First-principles data

According to HSE06, L21 AlRh2Mn has a lowest ω_opt(Γ) (< 0 if imaginary) of 200.6 1/cm.
According to r²SCAN + spin-orbit coupling, holes in C14H16N2O8Zn (P-1, no. 2) has a maximum S²σ/τ at 300 K of 20 ×10¹⁰ W/(m K² s), a maximum S²σ/τ at 600 K of 35 ×10¹⁰ W/(m K² s) and a maximum S²σ/τ at 900 K of 38 ×10¹⁰ W/(m K² s).